Simulation summary

r2SCAN+U gives PrMn2O5 (Pbam) a net moment without 4f moments of 0.00 μB per formula unit. r2SCAN gives Pd4AgAu2 (P1, #1) a states at the Fermi level per eV per atom of its element (Pd 4d) of 1.07, a states at the Fermi level per eV per atom of its element (Ag 4d) of 0.081 and a states at the Fermi level per eV per atom of its element (Au 5d) of 0.19. HSE06 gives YF3 (P-3c1, #165) a calculated band gap of 10.02 eV. PBEsol+DMFT gives NbSe2Cl2 (P-1, #2) a largest lasting moment of a d shell in the paramagnet of 0.000 μB and a largest instantaneous moment of a d shell of 1.579 μB. PBEsol gives a neutral Sc vacancy (site 3 of 3) in Y2Sc3InN6 (Pmm2) (24-atom cell) (remark: doubtful: the moment doesn't fit the electron count, so bands are partly filled on this k-mesh) a net spin moment of the cell of 0.676 μB and a largest spin moment on one atom of 0.215 μB. r2SCAN predicts that BaIrZn2Ga (P4/mmm, #123) has a states at Fermi level with spin-orbit coupling of 0.26 per eV per atom. r2SCAN+U gives Sr2MnSbO6 (I4/m) (at 600 K) a lattice thermal conductivity of 2.4 W/(m K), an isotopically pure lattice thermal conductivity of 2.4 W/(m K), a lattice thermal conductivity in 100 nm grains of 2.1 W/(m K), a lattice thermal diffusivity of 0.77 mm²/s, an isochoric heat capacity of 3.11 MJ/(m³ K) and a heat capacity weighted anharmonic linewidth percent of frequency of 6.6. HSE06 predicts that Si diffusing interstitially in bulk 2H-MoS2 (+2 charge state) (remark: this method missed its lab check) has a migration barrier (within the (0 0 1) plane) of 1.27 eV. HSE06 gives YGaS3 (Ama2) a calculated band gap of 2.84 eV. r2SCAN with independent particles and HSE06's gap predicts that Y2Zr3Pt6Sb6 (Cm, #8) has a spread of the onset of absorption between polarisations of 0.10 eV, an electronic permittivity by independent particles of 15.26, a limiting solar efficiency of a film 30 nm thick of 13.1 % and an absorption coefficient at 589 nm of 22.36 per μm. r2SCAN gives MgCr2Pt9 (P4/mmm, #123) a nearest neighbours (Cr–Pt) of 2.75 Å, a nearest neighbours (Pt–Pt) of 2.75 Å and a nearest neighbours (Mg–Pt) of 2.76 Å. r2SCAN+rVV10 with HSE06 band edges gives hexagonal AlN(11-20) with a cubic LaCd(111) overlayer (remark: this method failed a lab check: a barrier's change between two metals on one substrate) an electron barrier of 2.78 eV and a hole barrier of 2.86 eV.